Simulation summary

Q: What does PBEsol give for LiSb3O4Cl2 (Amm2)?
A: The unit cell volume is 323.0 Å³, the number of formula units Z is 2 and the volume per atom is 16.15 Å³.

Q: What does r²SCAN give for SrMg2N2 (strontium magnesium nitride) (P-3m1)?
A: The unit cell volume (5 atoms) is 71.65 Å³ and the volume per atom is 14.33 Å³.

Q: What does r²SCAN give for B37N35 (Pm)?
A: The unit cell volume is 676.1 Å³, the number of atoms in the cell is 72 and the volume per atom is 9.390 Å³.

Task: estimate the r2SCAN+rVV10 result for NaAlBr4 (sodium aluminum bromide) (Pnma).
Answer: unit cell volume 740.9 Å³, number of formula units Z 4 and volume per atom 30.87 Å³

Q: What does r²SCAN give for Zr5Os3C (zirconium osmium carbide) (P4/nmm)?
A: The unit cell volume (18 atoms) is 309.6 Å³.

Task: estimate the optB88-vdW result for Na2RbH2F (I4/mmm).
Answer: unit cell volume (12 atoms) 210.3 Å³

Task: estimate the PBE+U result for RbV3O8 (rubidium vanadium oxide) (P2_1/m).
Answer: unit cell volume 361.0 Å³ and number of formula units Z 2

Q: What does r²SCAN give for ScTiO (scandium titanium oxide) (P4/nmm)?
A: The unit cell volume is 80.04 Å³ and the number of formula units Z is 2.